Crystal	Space group	Case	Method	Result
SrAuZn2Sn	Imm2	-	N12	volume 22.0 Å³/atom
MgAs$_{2}$O$_{6}$	P6$_{3}$/mcm	-	DFT (r2SCAN)	energy above hull 47 meV/atom; cohesive energy 4.44 eV/atom; density 4.84 g/cm³
Ge$_{2}$TiF$_{8}$	C2/m	-	rVV10	theoretical smallest direct gap 2.601 eV
Fe$_{3}$O$_{2}$(PO$_{4}$)$_{2}$	P2$_{1}$/c	-	r2SCAN+U	hole mass (at 13° from c) 5.6 m_e; hole mass (at 13° from the normal to the bc plane) 10 m_e; hole mass (along b) 20 m_e
NaSnH	P2$_{1}$/m	-	hybrid DFT (HSE06)	theoretical smallest direct gap 0.351 eV
Ti2Pd on CdTe(001)	-	-	DFT (r2SCAN)	interface energy 0.55 J/m²
CaPt$_{4}$P$_{6}$	C2/c	-	DFT (r2SCAN)	hole mass (at 27° from a) 0.33 m_e; hole mass (along b) 0.39 m_e; hole mass (at 8° from [101]) 0.67 m_e
Y$_{3}$Zr$_{2}$NbN$_{6}$	C2/m	-	DFT (r2SCAN)	plasma frequency 4.75 eV; rms Fermi velocity 5.83 ×10⁵ m/s; resistivity times mean free path 13.4 ×10⁻¹⁶ Ω m²; lowest plasma frequency 4.32 eV; highest plasma frequency 5.09 eV; resistivity times mean free path along best axis 12.2 ×10⁻¹⁶ Ω m²
CuAg7	R-3m	-	DFT (r2SCAN)	width of hyperbolic range 0.00 eV; mean interband ε2 from 800 to 2500 nm 1.6
TaReSi	P31m	neutral Si vacancy defect (9-fold site), 27-atom simulation cell	DFT (r2SCAN)	density of states within about 0.4 eV of the Fermi level 0.397 states/eV per atom
Sc$_{14}$ZrAl	Amm2	-	DFT (r2SCAN)	site moments (Zr) 0.12 μB
CdPtGeO$_{5}$	C2/c	Co at the Pt position	r2SCAN with HSE06 band edges	emission width at 300 K (electron capture at charge 0) 0.50 eV